Compound, Space group, Method, Energy above hull [meV/atom], Cohesive energy [eV/atom], States at Fermi level [per eV per atom], Unenhanced Sommerfeld coefficient [mJ/(mol K²)], Density [g/cm³]
SrLaZn2, P4/mmm, r²SCAN, 45, 2.42, 0.66, 6.16, 5.32
Sc6PdGa2, Immm, r²SCAN, 54, 4.30, 0.59, 12.60, 4.54